Calculated properties

At the HSE06 with spin–orbit coupling level, electrons in La2MgSnO6 (P21/c) shows a largest ratio of power factor to scattering time at room temperature with a thermopower of at least 100 μV/K in magnitude of 3.3 ×10¹⁰ W/(m K² s), a largest ratio of power factor to scattering time at 600 K with a thermopower of at least 100 μV/K in magnitude of 8.3 ×10¹⁰ W/(m K² s) and a largest ratio of power factor to scattering time at 900 K with a thermopower of at least 100 μV/K in magnitude of 14 ×10¹⁰ W/(m K² s).